DFT-r2SCAN run on ZrIr3B4 in P63/m finished: magnetic moment = 0.00 μB/formula unit
DFT-r2SCAN run on ScGaB2O6 in #148 finished: net moment = 0.00 μB/formula unit
r2SCAN+U run on GeVF5 in C2/c (remark: the magnetic order is undecided) finished: magnetic moment = 2.00 μB/formula unit
DFT-r2SCAN run on Co4F11 in P1 finished: net moment = 0.95 μB/formula unit
DFT-r2SCAN run on NiKO2 in #122 finished: total spin moment = 0.00 μB/formula unit
DFT-r2SCAN run on Ir5Rh6Co in #71 finished: total magnetic moment = 0.00 μB/formula unit
DFT-r2SCAN run on AuAgY2 in #225 finished: magnetic moment per formula unit = 0.00 μB
r2SCAN+D4 run on Sb3SeS3 in #2 finished: magnetic moment per formula unit = 0.00 μB
DFT-r2SCAN run on PtNi2K2O6 in #146 finished: magnetic moment = 0.00 μB per formula unit
r2SCAN+rVV10 run on Zn(OH)2 in Cmc21 finished: total magnetic moment = 0.00 μB/formula unit
DFT-r2SCAN run on MnMg2SrSe4 in #63 finished: magnetic moment = 0.00 μB/formula unit
DFT-r2SCAN run on Sr3LaP3 in Pm-3m finished: magnetic moment = 0.30 μB/formula unit
MS0 run on W2ULaB8 in #38 (remark: another spin order may be lower) finished: total spin moment = 0.53 μB/formula unit
DFT-PBE run on CuCo in #187 finished: total spin moment per formula unit = 1.61 μB
DFT-r2SCAN run on NiSrSbH in #62 finished: magnetic moment = 0.00 μB/formula unit
DFT-r2SCAN run on Be13Np in #226 finished: total magnetic moment per formula unit = 0.00 μB